r²SCAN+D4 gives LiAuO2H2 in Pccm, no. 49 a frequency of the lowest Γ-point optical mode of 43 cm-1 and an ω_max(Γ) with LO–TO splitting of 3746 cm-1.